First-principles data

With GGA-PBEsol, we obtain for Fr2ZnF4 [I4/mmm] a unit cell volume (14 atoms) of 274.5 Å³ and a volume per atom of 19.61 Å³.
Calculations on 3R-RhCuO2 with r²SCAN yield a unit cell volume (hexagonal axes, Z = 3) of 140.4 Å³.
With HSE, we obtain for AlRu3Ta4 [No. 123] a unit cell volume (Z = 1) of 128.8 Å³.
With HSE, we obtain for TiMg2O4 [No. 74] a unit cell volume of 597.1 Å³ and a number of formula units Z of 8.
Calculations on MgAg2SiS4 [No. 121] with r2SCAN+rVV10 yield a unit cell volume of 342.4 Å³ and a number of atoms in the cell of 16.
Calculations on BiAgSBr2 [No. 63] with r²SCAN yield a unit cell volume of 531.2 Å³ and a number of formula units Z of 4.
Calculations on Na2Si2S5 [No. 63] with r²SCAN yield a unit cell volume of 1689 Å³ and a number of formula units Z of 8.
With GGA-PBEsol, we obtain for Ga3N2P [No. 44] a unit cell volume of 166.4 Å³, a number of formula units Z of 2 and a volume per atom of 13.86 Å³.
Calculations on Mg2LiInSe4 [Cm] with PET-MAD-S 1.6 (machine-learned potential) yield a unit cell volume of 421.2 Å³ and a number of formula units Z of 2.
Calculations on ordered CaTe0.5Se0.5 [No. 123] with PET-MAD-S 1.6 (machine-learned potential) yield a unit cell volume of 117.8 Å³ and a number of atoms in the cell of 4.
With r²SCAN, we obtain for Al3Tl4AgBa2 [No. 115] a unit cell volume of 275.5 Å³ and a number of formula units Z of 1.
Calculations on ZrNH [No. 216] with r²SCAN yield a unit cell volume (Z = 4) of 125.6 Å³.
Calculations on TaHfC2 [No. 166] with GGA-PBE yield a unit cell volume (hexagonal axes) of 285.2 Å³ and a number of formula units Z of 6.
With GGA-PBE, we obtain for ordered WGe0.6Si1.4 [No. 42] a unit cell volume of 852.0 Å³, a number of atoms in the cell of 60 and a volume per atom of 14.20 Å³.
Calculations on InPd2Sr [No. 166] with GGA-PBEsol yield a unit cell volume (hexagonal axes, 12 atoms) of 278.6 Å³.
With r2SCAN+rVV10, we obtain for Pt2Ir3P2 [No. 63] a unit cell volume (Z = 4) of 410.8 Å³.
With BLYP, we obtain for NiPtBr6 [R-3] (remark: not the ground state) a unit cell volume (hexagonal axes, Z = 3) of 661.0 Å³ and a volume per atom of 27.54 Å³.
With GGA-PBEsol, we obtain for AlGa5As6 [No. 157] a unit cell volume (Z = 1) of 272.8 Å³.
Calculations on ordered Sr0.5Ca0.5O [No. 166] with DFT-LDA yield a unit cell volume (hexagonal axes) of 176.5 Å³, a number of atoms in the cell of 12 and a volume per atom of 14.71 Å³.
Calculations on YReB4 [Pbam] with r²SCAN yield a unit cell volume (24 atoms) of 248.4 Å³.
With PET-OMat-S (machine-learned potential), we obtain for VGdO4 [No. 125] a unit cell volume (Z = 2) of 150.0 Å³ and a volume per atom of 12.50 Å³.
With r²SCAN, we obtain for PbSr2K2O5 [No. 12] a unit cell volume (20 atoms) of 331.0 Å³.
Calculations on Sn2CdMgO6 [No. 146] with GGA-PBE yield a unit cell volume (hexagonal axes, 30 atoms) of 374.7 Å³.
With r2SCAN+U, we obtain for GdNiO2 [C2/m] a unit cell volume of 128.5 Å³ and a number of atoms in the cell of 8.